| crystal | symmetry | system | functional | harmonic lattice specific heat at 298 K computed with the PBEsol functional [J/(mol K)] |
|---|---|---|---|---|
| PtAu2 | I4/mmm | element: Au | PBEsol, harmonic, at constant volume | 73.2 |
| Ta2Sn | Pnma | element: Sn | PBEsol, harmonic, at constant volume | 72.0 |
| Li5NiCuSi2 | P3m1 | - | PBEsol, harmonic, at constant volume | 188.1 |
| NaCaCl3 | Imm2 | - | PBEsol, harmonic, at constant volume | 118.5 |
| La3B2N3 | P2/m | - | PBEsol, harmonic, at constant volume | 145.6 |
| NaLaS2 | P-3m1 | - | PBEsol, harmonic, at constant volume | 94.4 |
| AgBiOSe | P4/nmm | - | PBEsol, harmonic, at constant volume | 93.2 |
| Li4NpO5 | I4/m | - | PBEsol, harmonic, at constant volume | 198 |
| CuSiP2 | I-42d | - | PBEsol, harmonic, at constant volume | 84.8 |
| ilmenite KSbO3 | - | - | PBEsol, harmonic, at constant volume | 97.5 |
| LuGaGe | Cmcm | element: Ge | PBEsol, harmonic, at constant volume | 72.3 |
| Y3AlBr3 | Pm-3m | element: Y | PBEsol, harmonic, at constant volume | 166.6 |
| CaAl2ThO6 | Pmn2_1 | - | PBEsol, harmonic, at constant volume | 185 |
| ScAuSi | P-6m2 | element: Au | PBEsol, harmonic, at constant volume | 68.4 |
| BaHCl | P4/nmm | - | PBEsol, harmonic, at constant volume | 56.7 |
| L12 YAl3 | Pm-3m | element: Al | PBEsol, harmonic, at constant volume | 90.8 |